Calculated properties

| Formula | Symmetry | Theory | Result |
|---|---|---|---|
| BiP2O6F | P42/mcm | r²SCAN+rVV10 | unit cell volume 296.0 Å³; number of formula units Z 2; volume per atom 14.80 Å³ |
| Ga2IrLi | Fm-3m | PET-OMAD-S (machine-learned potential) | volume of the conventional unit cell 217.3 Å³; number of formula units Z 4 |